First-principles data

[r²SCAN+U] farringtonite-type Co₃P₂O₈, neutral P vacancy, phosphorus chemical potential at its upper limit: unrelaxed defect formation energy = 16.01 eV, change in net magnetic moment = 1 μ_B
[AFQMC] B₅N₂PAs₂ (space group No. 8): crystal binding energy relative to isolated atoms = 5.063 eV per atom
[r2SCAN] TaW8Mo3 (space group C2/m): unscreened intraband plasma energy = 6.82 eV, minimum unscreened ħω_p over polarizations = 6.71 eV, lowest plasmon excitation energy = 10.53 eV, solar absorptance αs (opaque) = 37 %, visible transmittance T_vis at a film thickness of 10 nm = 17 %, hyperbolic bandwidth = 0.00 eV
[HSE06] Sr2SnS3F2 (space group Pnma), on the r2SCAN structure: calculated VBM–CBM gap = 3.22 eV; vs measured: Sr2SnS3F2 (orthorhombic): band gap 3.06 eV